First-principles data

Formula & Symmetry & Functional & Result \\
\hline
AuInI$_{4}$ & P$\bar{3}$m1, no. 164 & PBE+D3(BJ) & unit cell volume 400.9 Å³; number of formula units Z 2 \\
MgPb$_{2}$S$_{3}$ & P3m1, no. 156 & HSE06 & unit cell volume (Z = 2) 364.9 Å³ \\